- Li2Pt(OH)6 (P-3): r2SCAN+rVV10 exfoliation energy per unit area 48.7 meV Å⁻², exfoliation energy per atom 79 meV per atom, monolayer ionization potential 5.01 eV, monolayer electron affinity 1.44 eV
- CsGaH (C2/m): r2SCAN+rVV10 exfoliation energy per unit area 27.9 meV Å⁻², exfoliation energy per atom 133 meV per atom, N(E_F) of the monolayer 0.25 per eV per atom, VB–CB overlap (monolayer) 0.25 eV, work function of the layer 1.46 eV
- MgBr₂ (P3̄m1, No. 164): r2SCAN+rVV10 exfoliation energy per unit area 11.6 meV Å⁻², exfoliation energy excluding the vdW contribution 2.01 meV Å⁻²
- ZrVS4 (C2/m): r2SCAN+rVV10 exfoliation energy per unit area 20.7 meV Å⁻², exfoliation energy per atom 73 meV per atom, exfoliation energy from a more stable stacking 21.2 meV Å⁻², N(E_F) of the monolayer 0.25 per eV per atom, VB–CB overlap (monolayer) 0.31 eV
- Ag₂TeCl₆ (R3̄, No. 148): r2SCAN+rVV10 exfoliation energy per unit area 13.0 meV Å⁻², exfoliation energy per atom 57 meV per atom, monolayer ionization potential 7.08 eV
- PbO (Pbcm, No. 57): r2SCAN+rVV10 exfoliation energy per unit area 22.4 meV Å⁻², exfoliation energy per atom 73 meV per atom, monolayer ionization potential 5.07 eV
- PdRh2Te6 (P-31m): r2SCAN+rVV10 exfoliation energy per unit area 43.7 meV Å⁻², exfoliation energy per atom 200 meV per atom, N(E_F) of the monolayer 0.43 per eV per atom, work function of the layer 5.14 eV, layer thickness between outermost atomic planes 3.02 Å